Calculated properties

TbGaTeO6 (P312) was studied in r2SCAN shifted to the HSE06 gap (remark: 4f levels left out), where its direct-transition absorption onset at α = 1 × 10⁴ cm⁻¹ equals 5.49 eV, its computed offset of the absorption onset above the band gap equals 0.30 eV, its direct-transition absorption onset at α = 10 × 10⁴ cm⁻¹ equals 6.03 eV, its direct absorption coefficient at 589 nm equals 0.00 per μm and its ideal solar cell efficiency for a 0.5 μm thick absorber with direct absorption only equals 0.0 %.

Within r2SCAN meta-GGA, intermetallic PdPt4Ag4 (I4/mmm) is found to have a Pd-4d N(EF) per eV per Pd atom of 0.46, a Pt-5d N(EF) per eV per Pt atom of 0.87 and an Ag-4d N(EF) per eV per Ag atom of 0.094.

Within r2SCAN+SOC, RbPBr3 (P-1) is found to have a valence-band spin splitting Δv of 0.00 meV, a valence-band spin-splitting strength αv of 0.00 eV Å, a SOC-induced conduction-band spin splitting of 0.00 meV and a CB spin-splitting coefficient α of 0.00 eV Å.

Within r2SCAN meta-GGA, CaGe4O9 (C2) is found to have an elastic stiffness constant C44 of 61.8 GPa, an elastic stiffness constant C55 of 72.9 GPa, an elastic stiffness constant C66 of 39.1 GPa, an elastic stiffness constant C15 of -10.5 GPa, an elastic stiffness constant C25 of -14.2 GPa and an elastic stiffness constant C35 of -22.8 GPa.

intermetallic Sc5Mg2Rh2Pt (P4/mbm) was studied in r2SCAN meta-GGA, where its ρλ along the worst axis equals 25.6 ×10⁻¹⁶ Ω m².

Within HLE17, Hf2S3Se (Pm) (-1.5% biaxial strain in the (100) plane) is found to have a computed min. direct gap of 1.120 eV.

Ag2VO2(PO4) (C2/m) was studied in r2SCAN+SOC (remark: The holes are so heavy that they may hop rather than move in bands, which the calculation assumes), where its Seebeck coefficient S of the undoped material at 900 K equals -440 μV K⁻¹.

Within HSE06 hybrid DFT, a Zn-site vacancy (V_{Zn}) in defect chalcopyrite ZnGa2S4 (remark: further charges may be stable) is found to have an ε(4+/2+) − Ev of 0.34 eV and an Ec − ε(4+/2+) of 3.21 eV.

Within HSE06 hybrid DFT, the sodium strontium osmium oxide NaSr2OsO6 (P21/c) is found to have a max abs(m) in Os atomic spheres of 0.43 Bohr magnetons.

the bismuth manganese tungsten oxide BiMnWO6 (Cc) was studied in r2SCAN+U, where its B0 equals 81 GPa.

the indium gallium zinc oxide InGaZnO4 (R3m) (-4.5% uniaxial strain along [11-20], other dimensions held) was studied in DFT (PBEsol), where its strain energy Es equals 19.93 meV per atom and its uniaxial stress (tension positive) equals -12.58 GPa.

Ta2Nb3Mo4 (P-3m1) was studied in r2SCAN meta-GGA, where its Ta-5d N(EF) per eV per Ta atom equals 0.43, its Nb-4d N(EF) per eV per Nb atom equals 0.52 and its Mo-4d N(EF) per eV per Mo atom equals 0.55.

Within r2SCAN meta-GGA, the yttrium zirconium nitride YZr2N3 (P-3m1) is found to have a D_calc of 6.79 g cm⁻³, a decomposition energy (negative if stable) of 10 meV per atom, a cohesive energy Ec of 6.94 eV per atom and a DOS at the Fermi level of 0.26 per eV per atom.

Within r2SCAN+U, Pa3PuO8 (Pm-3m) is found to have an ε2 at 3 eV excluding the intraband (Drude) term of 0.88 and an ε2 at 5 eV excluding the intraband (Drude) term of 3.9.

Within r2SCAN meta-GGA, intermetallic Hf3Ir2In3 (P-62m) is found to have an absorption cross section per unit volume of a small sphere in water from 400 to 700 nm of 13 μm²/μm³ and an absorption cross section per unit volume of a small sphere in water from 700 to 1350 nm of 4.0 μm²/μm³.

Within r2SCAN+rVV10, the sodium niobium oxide Na2Nb5O9 (P4/mmm) (no spin) is found to have a formation energy from the elements of -2.54 eV per atom.